First-principles data

We ran PBEsol+DMFT on IrRu (space group C2/m, No. 12) and found that its electronic specific heat coefficient is 4.652 mJ/(mol K²).